ZrSn3Se7S (Cm) by PET-MAD-S 1.6+D3(BJ) (machine-learned potential) → unit cell volume (Z = 2) 616.8 Å³
Ag3TeS3Cl (R3m) by PET-OMat-S+D3(BJ) (machine-learned potential) → unit cell volume (hexagonal axes, Z = 3) 581.0 Å³, volume per atom 24.21 Å³
CsLiHgTe2 (I-4m2) by LC-ωPBE → cell volume V 329.1 Å³, number of formula units Z 2
HfNb2TaC4 (P2/m) by vdW-DF → volume of the conventional unit cell (Z = 1) 94.88 Å³